Calculated properties

At the DFT (r2SCAN) level, the (116) surface of Ca2YW2O8(AsO4) (space group I41/a) (ending in O over O, O and O) shows a height of occupied surface states above the valence-band maximum (VBM) of 0.82 eV and a mean in-plane tensile surface stress of 1.0 N/m. According to DFT (r2SCAN), the (010) facet of Ba₂TiOF₆ (space group Cc) (outermost layer F, subsurface BaF) has a height of occupied surface states above the valence-band maximum (VBM) of 0.20 eV and a mean in-plane tensile surface stress of 0.4 N/m. According to r2SCAN+U, the (01-15) surface of BaNi2(AsO4)2 (space group R-3) (ending in O over O) has a height of occupied surface states above the valence-band maximum (VBM) of 0.31 eV, a depth of empty surface states below the conduction band minimum of 0.67 eV and a mean in-plane tensile surface stress of 0.5 N/m. At the DFT (r2SCAN) level, the (10-10) facet of trigonal BiF₃ (outermost layer F, subsurface BiF, F, F and BiF) shows a height of occupied surface states above the valence-band maximum (VBM) of 0.12 eV, a depth of empty surface states below the conduction band minimum of 0.39 eV and a mean in-plane tensile surface stress of 0.6 N/m. At the DFT (r2SCAN) level, the (11-20) facet of AlGeO₃ (space group P-31m) (outermost layer 2 O, subsurface O) shows a height of occupied surface states above the valence-band maximum (VBM) of 0.92 eV, a depth of empty surface states below the conduction band minimum of 0.61 eV and a mean in-plane tensile surface stress of 0.0 N/m. At the r2SCAN+rVV10 level, the (011) surface of Sb2F7 (space group P21/m) (ending in 2 F over F) shows a height of occupied surface states above the valence-band maximum (VBM) of 0.32 eV, a depth of empty surface states below the conduction band minimum of 0.18 eV and a mean in-plane tensile surface stress of 0.0 N/m. At the DFT (r2SCAN) level, the (110) facet of Mg₂TaN₃ (magnesium tantalum nitride) (space group Cmc2₁) (outermost layer MgN, subsurface MgTaN) shows a height of occupied surface states above the valence-band maximum (VBM) of 0.61 eV, a depth of empty surface states below the conduction band minimum of 1.10 eV and a mean in-plane tensile surface stress of -1.2 N/m. According to r2SCAN+U, the (001) facet of BaV₃O₈ (barium vanadium oxide) (space group P2₁/m) (outermost layer O, subsurface O and V) has a height of occupied surface states above the valence-band maximum (VBM) of 0.37 eV and a mean in-plane tensile surface stress of 1.7 N/m. According to DFT (r2SCAN), the (010) surface of La3ONSe2 (space group C2/m) (ending in La3ONSe2 over La3ONSe2) has a height of occupied surface states above the valence-band maximum (VBM) of 0.41 eV and a mean in-plane tensile surface stress of 0.1 N/m. At the DFT (r2SCAN) level, the (130) surface of NaZn(SO4)F (space group C2/c) (ending in 2 O over OF) shows a height of occupied surface states above the valence-band maximum (VBM) of 0.53 eV, a depth of empty surface states below the conduction band minimum of 0.32 eV and a mean in-plane tensile surface stress of 0.7 N/m. According to DFT (r2SCAN), the (110) surface of GdAlO3 (space group Imma) (ending in half a plane of GdO over O) has a height of occupied surface states above the valence-band maximum (VBM) of 0.55 eV and a mean in-plane tensile surface stress of 0.4 N/m. At the r2SCAN+U level, the (001) facet of farringtonite-type Co₃(PO₄)₂ (space group P2₁/c) (outermost layer half a layer of Co, subsurface O) shows a height of occupied surface states above the valence-band maximum (VBM) of 0.16 eV, a depth of empty surface states below the conduction band minimum of 0.93 eV and a mean in-plane tensile surface stress of -1.1 N/m. According to DFT (r2SCAN), the (110) facet of LaP₃O₉ (space group C222₁) (outermost layer LaO, subsurface 2 O) has a height of occupied surface states above the valence-band maximum (VBM) of 0.54 eV, a depth of empty surface states below the conduction band minimum of 0.57 eV and a mean in-plane tensile surface stress of 0.5 N/m.